Simulation summary

hexagonal Te1 Zn1 (P6$_4$22, No. 181) by bond-order (force field) (remark: doubtful: it relaxed to a cell whose proportions differ from the given one's by over 8%) → volume of the unit cell (6 atoms) 147.8 Å³
Li2InAlSSe3 (P1) by r2SCAN → volume of the unit cell (8 atoms) 190.0 Å³, volume per atom 23.75 Å³
tetragonal Al4 Ni1 (I4/m, No. 87) by PBEsol → volume of the unit cell (Z = 2) 143.4 Å³
monoclinic Co1 Ge1 Ni3 Si3 (Pm, No. 6) by GFN1-xTB (tight binding) (remark: doubtful: it relaxed to a cell whose proportions differ from the given one's by over 8%) → volume of the unit cell 105.7 Å³, number of atoms in the cell 8, volume per atom 13.21 Å³
rhombohedral Ba1 Sb2 Te4 (R$\bar{3}$m, No. 166) by r²SCAN+rVV10 → volume of the unit cell (hexagonal axes, Z = 3) 751.2 Å³, volume per atom 35.77 Å³
ilmenite-type ZnSiO$_3$ (R$\bar{3}$, No. 148) by PBEsol → volume of the unit cell (hexagonal axes) 269.9 Å³, number of formula units Z 6, volume per atom 8.996 Å³
LiPb2PtO6 (P21/c) by r2SCAN → volume of the unit cell 243.0 Å³, number of formula units Z 2
orthorhombic B1 Cu1 Na2 P2 (Ibam, No. 72) by r²SCAN+rVV10 → volume of the unit cell (24 atoms) 371.5 Å³
CuGeO3 (P42/nmc) by r²SCAN+U+rVV10 → volume of the unit cell 448.8 Å³, number of atoms in the cell 40
PdZn5 (P2/m) by HSE06 → volume of the unit cell (6 atoms) 86.43 Å³
Ba3ZnN2O (P4/mmm) by r2SCAN → volume of the unit cell 154.7 Å³, number of atoms in the cell 7
rhombohedral As4 In5 N1 (R3m, No. 160) by r2SCAN → volume of the unit cell (hexagonal axes, Z = 3) 772.8 Å³, volume per atom 25.76 Å³
Mg7Ti (Fm-3m) by MACE-MPA-0 (machine-learned potential) → volume of the unit cell (Z = 4) 701.6 Å³, volume per atom 21.92 Å³
SrPbO3 (Imma) by r²SCAN+rVV10 → volume of the unit cell 293.4 Å³, number of atoms in the cell 20
triclinic C$_{17}$H$_{17}$BrN$_2$ (P$\bar{1}$, No. 2) by r²SCAN+rVV10 → volume of the unit cell 671.9 Å³, number of atoms in the cell 74
ZrAuMg4 (P6/mmm) by PBEsol → volume of the unit cell (Z = 1) 117.6 Å³
orthorhombic B4 Cr3 (Immm, No. 71) by AM05 → volume of the unit cell 108.5 Å³, number of atoms in the cell 14
rhombohedral Bi (R-3m) by PET-MAD-S 1.6 (machine-learned potential) → volume of the unit cell (hexagonal axes) 220.8 Å³, number of atoms in the cell 6
Al4Si (R-3m) by r2SCAN → volume of the unit cell (hexagonal axes, 15 atoms) 231.3 Å³
orthorhombic Cl1 F5 (Cmc2$_1$, No. 36) by r2SCAN → volume of the unit cell (Z = 4) 348.7 Å³
rhombohedral Bi1 Fe1 O3 (R3m, No. 160) by PBEsol → volume of the unit cell (hexagonal axes, Z = 3) 174.9 Å³
SrBe11As2P6 (I-4m2) by r²SCAN+rVV10 → volume of the unit cell (40 atoms) 574.0 Å³
trigonal Ge8 Si3 Sn1 (P3m1, No. 156) by GFN1-xTB (tight binding) → volume of the unit cell (12 atoms) 292.3 Å³
NbSe2Br2 (C2/m) by vdW-DF-cx → volume of the unit cell (20 atoms) 505.0 Å³